DFT results

DFT-HSE06 gives PtAl7 (P2/m, No. 10) a unit-cell volume of 124.8 Å³ and a number of formula units Z of 1. DFT-r2SCAN predicts that pseudobrookite Ga2TiO5 has a cell volume V of 354.9 Å³ and a number of formula units Z of 4. HSE12+SOC predicts that CoPtGeSi3 (R3m, No. 160) has a unit cell volume (hexagonal axes, 18 atoms) of 258.9 Å³. DFT-PBEsol gives spinel zinc silicate a volume of the unit cell of 543.6 Å³ and a number of atoms in the cell of 56. rev-vdW-DF2 predicts that CdN3 (P2_1/c, No. 14) has a unit cell volume (16 atoms) of 242.6 Å³. HISS gives NiCo2CuSn4 (C2/m, No. 12) a cell volume of 268.9 Å³, a number of atoms in the cell of 16 and a volume per atom of 16.80 Å³. rev-vdW-DF2 predicts that vacancy-ordered double perovskite Cs2PdBr6 (Fm-3m) has a unit-cell volume (Z = 4) of 1187 Å³. rMS-RPBEl gives GeSe (P63/mmc) a volume of the unit cell of 91.08 Å³, a number of atoms in the cell of 4 and a volume per atom of 22.77 Å³.